Simulation summary

Within spin-polarised PBEsol, Co₃ sandwiched between the Cu substrate and the Ru₂ overlayer is found to have a φ of 5.26 eV.
Within Quantum ESPRESSO (ultrasoft), Ru/Co3/Ru1/Ag1 at +0.5% strain is found to have a φ of 4.81 eV and a W_sep of the cap of 5.94 J m⁻².